- VSbO₄ (I4₁md, No. 109): r2SCAN magnetic moment 2.00 μB per formula unit
- thallium silver cadmium selenide (TlAgCdSe₂) (P2₁/m, No. 11): r²SCAN+rVV10 magnetic moment 0.00 μB per formula unit
- ZrTiClF₅ (I4mm, No. 107): vdW-DF-C09 (remark: not the ground state) magnetic moment 2.0 μB per formula unit
- La3CoO6 (Cmc21): r2SCAN magnetic moment 4.0 μB per formula unit
- lithium cobalt gallium selenide (LiCo₂GaSe₄) (I-42m, No. 121): HSE06 magnetic moment 0.00 μB per formula unit
- intermetallic CsRbAg (R3m, No. 160): r²SCAN+rVV10 (remark: the magnetic order is undecided) magnetic moment 0.4 μB per formula unit
- manganese zirconium chloride (MnZrCl₆) (R-3, No. 148): r²SCAN+U magnetic moment 0.00 μB per formula unit
- La2CdNiO6 (P21/c): r2SCAN magnetic moment 0.00 μB per formula unit
- MoAs₂Te₂ (P3m1, No. 156): r²SCAN+rVV10 magnetic moment 0.00 μB per formula unit
- intermetallic MnRh₇ (Fm-3m, No. 225): HSE06 magnetic moment 0.19 μB per formula unit
- FePt (Imma): r2SCAN magnetic moment 3.51 μB per formula unit
- intermetallic Th₃Pt₅ (P-62m, No. 189): r2SCAN magnetic moment 0.00 μB per formula unit
- KOsTeO6 (P312): r2SCAN magnetic moment 0.00 μB per formula unit
- Rb₂SnAs₂Se₆ (P-3, No. 147): r²SCAN+rVV10 magnetic moment 0.00 μB per formula unit
- HfTa2N (P4/nmm): r2SCAN magnetic moment 0.00 μB per formula unit
- silver iodide (AgI₂) (R-3m, No. 166): r²SCAN+rVV10 magnetic moment 0.00 μB per formula unit
- Tl₈TeS₇O₂₄F₈ (Cm, No. 8): HSE06 magnetic moment 0.00 μB per formula unit
- Be2SiO4 (Pc): r2SCAN magnetic moment 0.00 μB per formula unit
- CoO2 (R-3m): rVV10 (remark: other calculations of this phase find no net moment) magnetic moment 0.92 μB per formula unit
- Li₂Ca₄Si₄O₁₃ (P-1, No. 2): r2SCAN magnetic moment 0.00 μB per formula unit
- Mn3N2 (R-3c): r2SCAN magnetic moment 0.00 μB per formula unit
- lithium manganese hydride (Li₂MnH₄) (I4/mmm, No. 139): r2SCAN magnetic moment 0.00 μB per formula unit
- intermetallic WFe (Cmmm, No. 65): PBE+rVV10L magnetic moment 0.00 μB per formula unit
- TaMnNiRh5 (Pmmm): r²SCAN+rVV10 (remark: another spin order may be lower) magnetic moment 3.96 μB per formula unit